DFT results

r²SCAN gives Li₃PdH₂ in P3̄m1 a cell volume (Z = 1) of 59.22 Å³.
PBEsol gives ScNbTe₃ in R3m a unit cell volume (hexagonal axes) of 392.9 Å³ and a number of formula units Z of 3.
PET-MAD-S 1.6 (machine-learned potential) gives vacancy-ordered double perovskite Rb₂PtBr₆ a unit-cell volume of 1165 Å³, a number of formula units Z of 4 and a volume per atom of 32.37 Å³.
PBEsol predicts that HfNi₄AsP in Cmmm has a volume of the conventional unit cell of 345.2 Å³, a number of atoms in the cell of 28 and a volume per atom of 12.33 Å³.